Compound; Symmetry; System; Functional; V/N [Å³/atom]
2H-molybdenum diselenide; -; -; rev-vdW-DF2; 21
MgCd2Te3; Cc; ε_[010] = +0.5%, uniaxial; MACE-MPA-0 (machine-learned potential); 36